Ca9Bi3N2 (space group P-3m1, #164) was studied in r²SCAN+rVV10, where its real permittivity ε′ at 633 nm equals 2.9 and its dielectric loss factor ε″ at 633 nm wavelength equals 4.3.

Within r2SCAN, Y2Mg15Zn2 (space group R-3m, #166) is found to have a real permittivity ε′ at 633 nm of -21 and a dielectric loss factor ε″ at 633 nm wavelength of 27.

Within r2SCAN, LuNiZn4 (space group P-6m2, #187) is found to have a real permittivity ε′ at 633 nm of -2.1 and a dielectric loss factor ε″ at 633 nm wavelength of 17.

Within r2SCAN, PrPdCd (space group P-62m) is found to have a real permittivity ε′ at 633 nm of -3.7 and a dielectric loss factor ε″ at 633 nm wavelength of 16.

Ni2SnTe3 (space group P-3m1, #164) was studied in r²SCAN+rVV10, where its real permittivity ε′ at 633 nm equals -9.2 and its dielectric loss factor ε″ at 633 nm wavelength equals 20.

Within r2SCAN, Ni3Zn2Al8 (space group Cmmm, #65) is found to have a real permittivity ε′ at 633 nm of 3.6 and a dielectric loss factor ε″ at 633 nm wavelength of 18.

AuCr4S8 (space group F-43m) was studied in r2SCAN, where its real permittivity ε′ at 633 nm equals 7.0 and its dielectric loss factor ε″ at 633 nm wavelength equals 3.6.

Zr4PtZn3 (space group Pmm2, #25) was studied in r2SCAN, where its real permittivity ε′ at 633 nm equals -2.5 and its dielectric loss factor ε″ at 633 nm wavelength equals 15.